First-principles data

We ran HSE06 on Hf on Ga's site next to Si on Ga's site in β-Ga2O3 (C2/m) (remark: shallow levels aren't counted) and found that its only thermodynamically stable charge state is 2 e.